First-principles data

Crystal; Space group; Functional; Remark; Result
SnGe6; R-3; r2SCAN+rVV10; -; net magnetic moment 0.00 μB/formula unit
NaMgScSe3; R3m; r²SCAN; -; total spin moment per formula unit 0.00 μB
Mn3InSb5; P6/mmm; r²SCAN; -; M_tot per f.u. 0.00 Bohr magnetons
Be2CON2; R-3m; r2SCAN+rVV10; -; total magnetic moment per formula unit 0.00 μB
CuAuF4; C2/m; PBEsol+SOC; -; net moment 0.00 μB/formula unit
Fe2GaAl3; P4mm; r²SCAN; -; total spin moment 0.00 μB/formula unit
CsNaHgCl4; I-4; HSEsol; -; total magnetic moment per formula unit 0.00 μB
CoAg2SnTe4; I-42m; PBEsol+SOC; not the ground state; magnetic moment 2.54 μB/formula unit
La2MnO4; I4/mmm; r2SCAN+rVV10; the magnetic order is undecided; total magnetic moment per formula unit 4.61 μB
BaCd(CO3)F2; P6_3/mmc; r²SCAN; -; total magnetic moment 0.00 μB/formula unit
Mn3GaP; Pm-3m; r²SCAN; not the ground state; magnetic moment 11.21 μB per formula unit
Fe2MnGa; Fm-3m; vdW-DF-cx; in its own antiferromagnetic order; net moment per formula unit 0.00 μB
fcc Fe23B6; -; r²SCAN; -; total magnetic moment 57.40 μB per formula unit
Ti3Cr2C2N3; I4mm; GGA-PBEsol; another spin order may be lower; magnetic moment per formula unit 3.33 μB
TiNbC2; P4/mmm; GGA-PBEsol; -; total spin moment per formula unit 0.00 μB
Zr5Pb3Te; P6_3/mcm; r²SCAN; -; magnetic moment 0.00 μB per formula unit